At the r2SCAN+rVV10 with HSE06 band edges level, Bi2Te2Se/phosphorene bilayer (remark: this method failed a lab check: barrier for holes) shows a valence band step from Bi2Te2Se to phosphorene of 0.277 eV.

At the MACE-MPA-0+D3(BJ) (machine-learned potential) level, monoclinic POFCl2 [#14] (at 4 GPa) shows a lowest zone-center optical phonon frequency (negative if imaginary) of 60.40 cm^-1.